According to DFT-r2SCAN, Dy5Au2Sb in I4/mcm has a Vzz at the Sb nucleus of -5.85 ×10²¹ V/m², a Sb quadrupolar asymmetry parameter ηQ of 0.00, a magnitude of the Sb quadrupole coupling constant of 76.8 MHz and a highest-frequency Sb NQR line of 23.0 MHz.
At the r²SCAN+rVV10 level, C16H18AuCl2NO2 in P-1 shows a Vzz at the N nucleus of -4.25 ×10²¹ V/m², a magnitude of the N quadrupole coupling constant of 2.10 MHz and a highest-frequency N NQR line of 1.65 MHz.
According to DFT-r2SCAN, CoMnNbTi in P4mm has a Vzz at the Co nucleus of -1.04 ×10²¹ V/m², a Co quadrupolar asymmetry parameter ηQ of 0.00, a magnitude of the Co quadrupole coupling constant of 10.5 MHz and a highest-frequency Co NQR line of 2.26 MHz.
At the r²SCAN+rVV10 level, ZrBr2Cl2 in P2/c shows a Vzz at the Zr nucleus of -2.01 ×10²¹ V/m², a Zr quadrupolar asymmetry parameter ηQ of 0.26, a magnitude of the Zr quadrupole coupling constant of 8.53 MHz, a highest-frequency Zr NQR line of 2.53 MHz, a Vzz at the Br nucleus of 9.06 ×10²¹ V/m² and a Br quadrupolar asymmetry parameter ηQ of 0.59.
At the DFT-r2SCAN level, Ru5WZr2B2 in P4/mbm shows a Vzz at the B nucleus of 0.02 ×10²¹ V/m².
At the DFT-r2SCAN level, LaNiCu11 in C2/m shows a Vzz at the La nucleus of -1.03 ×10²¹ V/m², a La quadrupolar asymmetry parameter ηQ of 0.66, a magnitude of the La quadrupole coupling constant of 5.14 MHz, a highest-frequency La NQR line of 1.05 MHz, a Vzz at the Ni nucleus of 4.18 ×10²¹ V/m² and a Ni quadrupolar asymmetry parameter ηQ of 0.45.
According to DFT-r2SCAN, SrBa4B3N6 in Im-3m has a Vzz at the Ba nucleus of -2.93 ×10²¹ V/m², a Ba quadrupolar asymmetry parameter ηQ of 0.00, a magnitude of the Ba quadrupole coupling constant of 16.7 MHz, a highest-frequency Ba NQR line of 8.37 MHz, a Vzz at the Sr nucleus of 0.00 ×10²¹ V/m² and a Vzz at the B nucleus of -3.38 ×10²¹ V/m².
At the DFT-r2SCAN level, Ca2NbN3 in Cmc21 shows a Vzz at the Ca nucleus of -0.151 ×10²¹ V/m², a Ca quadrupolar asymmetry parameter ηQ of 0.62, a magnitude of the Ca quadrupole coupling constant of 0.149 MHz, a highest-frequency Ca NQR line of 0.031 MHz, a Vzz at the Nb nucleus of 12.0 ×10²¹ V/m² and a Nb quadrupolar asymmetry parameter ηQ of 0.14.
According to r²SCAN+rVV10, Re2NS2Cl11 in C2/c has a Vzz at the Re nucleus of 1.69 ×10²¹ V/m², a Re quadrupolar asymmetry parameter ηQ of 0.80, a magnitude of the Re quadrupole coupling constant of 79.5 MHz, a highest-frequency Re NQR line of 21.7 MHz, a Vzz at the N nucleus of -7.72 ×10²¹ V/m² and a N quadrupolar asymmetry parameter ηQ of 0.04.
According to DFT-r2SCAN, TiUCdO6 in P-31c has a Vzz at the Cd nucleus of 1.24 ×10²¹ V/m², a Cd quadrupolar asymmetry parameter ηQ of 0.00, a Vzz at the U nucleus of 49.8 ×10²¹ V/m², a U quadrupolar asymmetry parameter ηQ of 0.00, a Vzz at the Ti nucleus of 1.81 ×10²¹ V/m² and a Ti quadrupolar asymmetry parameter ηQ of 0.00.
According to DFT-r2SCAN, ZnIrY in Pnma has a Vzz at the Y nucleus of 3.59 ×10²¹ V/m², an Y quadrupolar asymmetry parameter ηQ of 0.31, a Vzz at the Zn nucleus of -3.01 ×10²¹ V/m², a Zn quadrupolar asymmetry parameter ηQ of 0.64, a magnitude of the Zn quadrupole coupling constant of 8.86 MHz and a highest-frequency Zn NQR line of 2.49 MHz.
According to r²SCAN+rVV10, SnAgSe in P21/c has a Vzz at the Ag nucleus of 10.3 ×10²¹ V/m², an Ag quadrupolar asymmetry parameter ηQ of 0.26, a Vzz at the Sn nucleus of -16.4 ×10²¹ V/m², a Sn quadrupolar asymmetry parameter ηQ of 0.57, a Vzz at the Se nucleus of -7.36 ×10²¹ V/m² and a Se quadrupolar asymmetry parameter ηQ of 0.59.
At the r²SCAN+rVV10 level, Ag3TeSe3Cl in R3m shows a Vzz at the Ag nucleus of 4.35 ×10²¹ V/m², an Ag quadrupolar asymmetry parameter ηQ of 0.72, a Vzz at the Te nucleus of -30.4 ×10²¹ V/m², a Te quadrupolar asymmetry parameter ηQ of 0.00, a Vzz at the Se nucleus of 44.2 ×10²¹ V/m² and a Se quadrupolar asymmetry parameter ηQ of 0.29.
At the DFT-r2SCAN level, Yb4Rh7As6 in Im-3m shows a Vzz at the As nucleus of 4.59 ×10²¹ V/m², an As quadrupolar asymmetry parameter ηQ of 0.00, a magnitude of the As quadrupole coupling constant of 34.5 MHz and a highest-frequency As NQR line of 17.2 MHz.
At the DFT-r2SCAN level, ordered MnCoGe0.5Si0.5 in Pmc21 shows a Vzz at the Ge nucleus of 6.48 ×10²¹ V/m², a Ge quadrupolar asymmetry parameter ηQ of 0.37, a magnitude of the Ge quadrupole coupling constant of 30.7 MHz, a highest-frequency Ge NQR line of 5.06 MHz, a Vzz at the Si nucleus of 2.45 ×10²¹ V/m² and a Si quadrupolar asymmetry parameter ηQ of 0.03.
According to DFT-r2SCAN, Y3PdPtAgIn3 in P-6 has a Vzz at the Y nucleus of 4.57 ×10²¹ V/m², an Y quadrupolar asymmetry parameter ηQ of 0.19, a Vzz at the Pd nucleus of 17.4 ×10²¹ V/m², a Pd quadrupolar asymmetry parameter ηQ of 0.00, a magnitude of the Pd quadrupole coupling constant of 277 MHz and a highest-frequency Pd NQR line of 83.1 MHz.